Computed values

According to r2SCAN+rVV10, amorphous In45Zn32Ge23 oxide (remark: a learned potential made the glass) has a vibrational contribution to the entropy at 300 K of 2.63 k_B per atom and a ZPVE of 64.4 meV per atom.
According to r2SCAN+rVV10, amorphous Ta50Zr30La20 oxide (remark: a learned potential made the glass) has a vibrational contribution to the entropy at 300 K of 2.50 k_B per atom and a ZPVE of 67.4 meV per atom.
According to r2SCAN+rVV10, non-crystalline Sb39Se27S34 (at.%) (remark: a learned potential made the glass) has a vibrational contribution to the entropy at 300 K of 4.85 k_B per atom and a ZPVE of 27.6 meV per atom.
According to r2SCAN+rVV10, amorphous Si36N35C29 at 2.756 g/cm³ (remark: a learned potential made the glass) has a vibrational contribution to the entropy at 300 K of 1.164 k_B per atom and a ZPVE of 115 meV per atom.
At the r2SCAN+rVV10 level, non-crystalline In2O3-Ga2O3 (molar ratio 67:33) (remark: a learned potential made the glass) shows a vibrational contribution to the entropy at 300 K of 2.61 k_B per atom and a ZPVE of 63.3 meV per atom.
According to r2SCAN+rVV10, non-crystalline Ge29Si13Te42Se16 (at.%) (remark: a learned potential made the glass) has a vibrational contribution to the entropy at 300 K of 5.04 k_B per atom and a ZPVE of 27.2 meV per atom.
According to r2SCAN+rVV10, amorphous Si16Sb12Te49S23 (remark: a learned potential made the glass) has a vibrational contribution to the entropy at 300 K of 4.94 k_B per atom and a ZPVE of 31.6 meV per atom.
According to r2SCAN+rVV10, amorphous Ta54Ti36Bi10 oxide (remark: a learned potential made the glass) has a vibrational contribution to the entropy at 300 K of 2.39 k_B per atom and a ZPVE of 71.0 meV per atom.
According to r2SCAN+rVV10, amorphous Hf53Sr47 oxide (remark: a learned potential made the glass) has a vibrational contribution to the entropy at 300 K of 2.87 k_B per atom and a ZPVE of 58.3 meV per atom.
At the r2SCAN+rVV10 level, non-crystalline (SiO2)0.94(ZnO)0.06 (remark: a learned potential made the glass; the cells have voids) shows a vibrational contribution to the entropy at 300 K of 1.73 k_B per atom and a ZPVE of 103 meV per atom.
At the r2SCAN+rVV10 level, non-crystalline (SiO2)0.63(CaO)0.37 (remark: a learned potential made the glass) shows a vibrational contribution to the entropy at 300 K of 1.97 k_B per atom and a ZPVE of 90.6 meV per atom.
At the r2SCAN+rVV10 level, non-crystalline Sb13Te49S38 (at.%) (remark: a learned potential made the glass) shows a vibrational contribution to the entropy at 300 K of 5.24 k_B per atom and a ZPVE of 25.3 meV per atom.
At the r2SCAN+rVV10 level, non-crystalline Si82H18 (ρ = 2.341 g/cm³) (remark: a learned potential made the glass) shows a vibrational contribution to the entropy at 300 K of 2.19 k_B per atom and a ZPVE of 86.2 meV per atom.
According to r2SCAN+rVV10, non-crystalline Cu30As10Te54Se6 (at.%) (remark: a learned potential made the glass) has a vibrational contribution to the entropy at 300 K of 5.45 k_B per atom and a ZPVE of 20.6 meV per atom.
At the r2SCAN+rVV10 level, non-crystalline Si0.73Al0.27O0.37N (remark: a learned potential made the glass) shows a vibrational contribution to the entropy at 300 K of 1.32 k_B per atom and a ZPVE of 106 meV per atom.
At the r2SCAN+rVV10 level, non-crystalline Ge25Sb14Te6Se55 (at.%) (remark: a learned potential made the glass) shows a vibrational contribution to the entropy at 300 K of 5.06 k_B per atom and a ZPVE of 25.3 meV per atom.
According to r2SCAN+rVV10, amorphous B56Ca38Al6 oxide (remark: a learned potential made the glass) has a vibrational contribution to the entropy at 300 K of 1.84 k_B per atom and a ZPVE of 103 meV per atom.
According to r2SCAN+rVV10, amorphous Ge31As14Se55 (remark: a learned potential made the glass) has a vibrational contribution to the entropy at 300 K of 4.71 k_B per atom and a ZPVE of 28.2 meV per atom.
According to r2SCAN+rVV10, non-crystalline (Y2O3)0.258(ZrO2)0.478(HfO2)0.264 (remark: a learned potential made the glass) has a vibrational contribution to the entropy at 300 K of 2.44 k_B per atom and a ZPVE of 64.2 meV per atom.
According to r2SCAN+rVV10, non-crystalline (Ta2O5)0.661(Bi2O3)0.125(TiO2)0.214 (remark: a learned potential made the glass) has a vibrational contribution to the entropy at 300 K of 2.50 k_B per atom and a ZPVE of 69.8 meV per atom.
At the r2SCAN+rVV10 level, non-crystalline Sb32Se63S5 (at.%) (remark: a learned potential made the glass) shows a vibrational contribution to the entropy at 300 K of 5.34 k_B per atom and a ZPVE of 22.6 meV per atom.
According to r²SCAN, a-Co67Fe11Y10B12 (at.%) (remark: a learned potential made the glass) has a vibrational contribution to the entropy at 300 K of 3.46 k_B per atom and a ZPVE of 41.2 meV per atom.
According to r2SCAN+rVV10, amorphous Ta84Ba16 oxide (remark: a learned potential made the glass) has a vibrational contribution to the entropy at 300 K of 2.62 k_B per atom and a ZPVE of 68.7 meV per atom.
According to r2SCAN+rVV10, non-crystalline (Al2O3)0.431(SiO2)0.462(P2O5)0.108 (remark: a learned potential made the glass; the cells have voids) has a vibrational contribution to the entropy at 300 K of 1.67 k_B per atom and a ZPVE of 98.7 meV per atom.